Calculated properties

| Formula | System | Theory | Remark | Result |
|---|---|---|---|---|
| Si₀.₄₂₈₆N₀.₅₇₁₄ glass | Fe interstitial (Feᵢ), mean across sites | HSE06 | this method failed its lab check in oxides; a learned potential made the glass | effective correlation energy U_eff at q = +2 2.40 eV; effective correlation energy U_eff at q = +1 0.90 eV |
| O₇₁.₄₃Ta₂₈.₅₇ glass | Br on the O site (Br(O)), mean across sites | HSE06 | this method failed its lab check; a learned potential made the glass; only 3 of 6 sites gave a value | effective correlation energy U_eff at q = 0 -0.06 eV |
| N₁₈.₁₈O₄₅.₄₅Si₃₆.₃₆ glass | O self-interstitial (Oᵢ), mean across sites | HSE06 | this method failed its lab check in oxides; a learned potential made the glass; HSE06 spreads holes too much in silica; only 3 of 6 sites gave a value | effective correlation energy U_eff at q = 0 2.65 eV |
| amorphous ZrO2 | interstitial Cu, mean over sites | HSE06 | this method failed its lab check; a learned potential made the glass | effective correlation energy U_eff at q = +2 1.45 eV; effective correlation energy U_eff at q = +1 2.43 eV; effective correlation energy U_eff at q = 0 -0.48 eV |
| amorphous Hf2Si2O5N2 | Mn on Si's site, mean over sites | HSE06 | this method failed its lab check in oxides; a learned potential made the glass | effective correlation energy U_eff at q = -1 1.03 eV |
| La₄₀O₆₀ glass | C interstitial (Cᵢ), mean across sites | HSE06 | this method failed its lab check; a learned potential made the glass | effective correlation energy U_eff at q = -3 0.12 eV |
| amorphous Na2Si2O5 | Cr on Si's site, mean over sites | HSE06 | this method failed its lab check; a learned potential made the glass; HSE06 spreads holes too much in silica | effective correlation energy U_eff at q = 0 2.12 eV; effective correlation energy U_eff at q = -1 1.62 eV |
| amorphous GeO2 | Sb on Ge's site, mean over sites | HSE06 | this method failed its lab check; a learned potential made the glass | effective correlation energy U_eff at q = 0 -0.11 eV |